DFT results

Q: What does the Wannier-Mott model (on r2SCAN's masses and permittivity) give for Mg7Sr2As6 (space group P2/m)?
A: The Wannier exciton Bohr radius a_X is 22.5 Å and the Wannier-Mott exciton binding energy is 0.043 eV.

Task: estimate the the Wannier-Mott model (on r2SCAN's masses and permittivity) result for CuAu-ordered GaCuS2.
Answer: Wannier exciton Bohr radius a_X 31.2 Å and Wannier-Mott exciton binding energy 0.032 eV

Q: What does the Wannier-Mott model (on r2SCAN's masses and permittivity) give for KSbS2 (space group C2/c)?
A: The Wannier exciton Bohr radius a_X is 9.2 Å and the Wannier-Mott exciton binding energy is 0.152 eV.

Task: estimate the the Wannier-Mott model (on r2SCAN's masses and permittivity) result for Cd2BaLi3P3 (space group R3m).
Answer: Wannier exciton Bohr radius a_X 51.9 Å and Wannier-Mott exciton binding energy 0.015 eV

Task: estimate the the Wannier-Mott model (on r2SCAN's masses and permittivity) result for Au2O3 (space group Fdd2).
Answer: Wannier exciton Bohr radius a_X 4.4 Å and Wannier-Mott exciton binding energy 0.213 eV

Q: What does the Wannier-Mott model (on r2SCAN's masses and permittivity) give for HgCa2As2 (space group Cmc2_1)?
A: The Wannier exciton Bohr radius a_X is 75.8 Å and the Wannier-Mott exciton binding energy is 0.009 eV.

Task: estimate the the Wannier-Mott model (on r2SCAN's masses and permittivity) result for Mg2AsBr (space group I-42d).
Answer: Wannier exciton Bohr radius a_X 15.4 Å and Wannier-Mott exciton binding energy 0.097 eV

Q: What does the Wannier-Mott model (on r2SCAN's masses and permittivity) give for gamma-GaSe (space group R3m)?
A: The Wannier exciton Bohr radius a_X is 43.2 Å and the Wannier-Mott exciton binding energy is 0.024 eV.